Calculated properties

Q: What does r2SCAN+rVV10 give for AgSbTe$_{3}$ (C2, No. 5)?
A: The total spin moment is 0.00 μB per formula unit.

Task: estimate the DFT-r2SCAN result for trigonal Zr₂NaCO₂ (P-3m1).
Answer: total spin moment 0.00 μB per formula unit

Q: What does r2SCAN+U give for CsCuMo$_{2}$O$_{8}$ (P-3, No. 147) (remark: the magnetic order is undecided)?
A: The total spin moment is 2.00 μB per formula unit.

Q: What does DFT-PBEsol give for Ge$_{6}$Mn$_{6}$Zr (P6/mmm, No. 191) (remark: other calculations of this phase find no net moment)?
A: The total spin moment is 11.43 μB per formula unit.